Simulation summary

Al₃Ga₄As₃Sb₄ [R3m] | r2SCAN | formation energy from the elements: -0.32 eV atom⁻¹